We ran r2SCAN on Sr2WO5 (space group Pnma) and found that its bulk modulus is 103 GPa.